First-principles data

Formula, Space group, Case, observed, Theory, Remark, Result
MgCdF4, I4_1md, -, -, DFT-r2SCAN, -, "mean high-frequency relative permittivity 2.203; n_avg (long-wavelength limit, mean over directions) 1.484; ne − no 0.027"
Cs3RbCu2AsP, Pm, -, -, DFT-r2SCAN, doubtful, "mean high-frequency relative permittivity 6.109; n_avg (long-wavelength limit, mean over directions) 2.472"
TaRuBi, F-43m, -, -, DFT-PBEsol, doubtful, "mean high-frequency relative permittivity 22.18; n_avg (long-wavelength limit, mean over directions) 4.710"
MgIn2Se2Te2, C2, -, -, DFT-r2SCAN, -, "mean high-frequency relative permittivity 6.647; n_avg (long-wavelength limit, mean over directions) 2.578"
Ca6GeO8, Fm-3m, -, -, r2SCAN+D3(BJ)-ATM, -, "mean high-frequency relative permittivity 3.374; n_avg (long-wavelength limit, mean over directions) 1.837; ne − no 0.000"
Y2Ag2TeSe3, Cm, -, -, DFT-PBEsol, doubtful, "mean high-frequency relative permittivity 10.45; n_avg (long-wavelength limit, mean over directions) 3.232"
Rb2PdAsP, P2_1/m, -2.4% (001) biaxial strain, -, DFT-r2SCAN, doubtful, "mean high-frequency relative permittivity 6.768; n_avg (long-wavelength limit, mean over directions) 2.602"
Ca6SnS8, Fm-3m, -, -, DFT-PBEsol, doubtful, "mean high-frequency relative permittivity 5.307; n_avg (long-wavelength limit, mean over directions) 2.304"
CsLi2Sb, Pmmn, -, -, DFT-r2SCAN, doubtful, "mean high-frequency relative permittivity 5.673; n_avg (long-wavelength limit, mean over directions) 2.382"
Rb2ZrCl2Br4, C2/m, -2% axial strain in the [010] direction, -, DFT-PBEsol, -, "mean high-frequency relative permittivity 3.542; n_avg (long-wavelength limit, mean over directions) 1.882"
ZnTaVO6, P1, -, -, HLE16, -, "mean high-frequency relative permittivity 3.609; n_avg (long-wavelength limit, mean over directions) 1.900"
AgInTe2, I-42m, "+1% biaxial strain in the (110) plane, other dimensions held", "unstrained AgInTe2 (I-42d): electronic permittivity 6.48 (300 K, E perpendicular to [111]); unstrained AgInTe2 (chalcopyrite, I-42d): refractive index 3.4", DFT-PBEsol, doubtful, "mean high-frequency relative permittivity 9.380; n_avg (long-wavelength limit, mean over directions) 3.063"